nickel gallium oxide Ni2GaO4 (Fd-3m) by r2SCAN+U -> hull distance 14 meV/atom, DOS(EF) 0.39 per eV per atom, bare electronic specific heat coefficient γ 6.37 mJ/(mol K²), crystal density 6.00 g/cm3
(010)-oriented nickel arsenic sulfide surface (NiAsS) (Pca2_1), 5.6 Å slab by PBEsol+DMFT -> Sommerfeld constant 8.016 mJ/(mol K²)
TaTiSi4 (F222), 1 + 1 superlattice by PBEsol+DMFT -> Sommerfeld constant 3.402 mJ/(mol K²)
Y3Ni6Zn5 (Immm) by r2SCAN -> hull distance 29 meV/atom, atomisation energy per atom 3.79 eV per atom, DOS(EF) 0.62 per eV per atom, bare electronic specific heat coefficient γ 20.3 mJ/(mol K²), crystal density 7.24 g/cm3
barium palladium tantalum oxide Ba2PdTaO6 (Fm-3m) by r2SCAN -> hull distance 46 meV/atom, atomisation energy per atom 5.89 eV per atom, DOS(EF) 0.13 per eV per atom, bare electronic specific heat coefficient γ 3.0 mJ/(mol K²), crystal density 7.95 g/cm3, energy of formation including the spin-orbit interaction -2.574 eV per atom
Mg-Zr-Zn compound MgZr2Zn6 (P6/mmm) by r2SCAN -> hull distance 54 meV/atom, atomisation energy per atom 2.70 eV per atom, DOS(EF) 0.35 per eV per atom, bare electronic specific heat coefficient γ 7.47 mJ/(mol K²), crystal density 6.54 g/cm3
Bi2O2(BO3) (Cmc2_1) by r2SCAN -> hull distance 77 meV/atom, atomisation energy per atom 4.70 eV per atom, DOS(EF) 0.28 per eV per atom, bare electronic specific heat coefficient γ 5.28 mJ/(mol K²), crystal density 8.25 g/cm3, energy of formation including the spin-orbit interaction -1.451 eV per atom
BaCo4Sb2O12 (I4/m) by r2SCAN+U -> entropy of lattice vibrations at 50 K 17 J/(mol K), entropy of lattice vibrations at 100 K 63 J/(mol K), entropy of lattice vibrations at 200 K 179 J/(mol K), entropy of lattice vibrations at 298 K 294 J/(mol K), entropy of lattice vibrations at 600 K 564 J/(mol K), entropy of lattice vibrations at 1000 K 790 J/(mol K)